First-principles data

1. orthorhombic AuHfZn3 [Pnma]: r²SCAN field gradient Vzz (Hf) 20.3 ×10²¹ V/m², field gradient's asymmetry (Hf) 0.75, quadrupole coupling size (Hf) 1651 MHz, highest NQR line (Hf) 333 MHz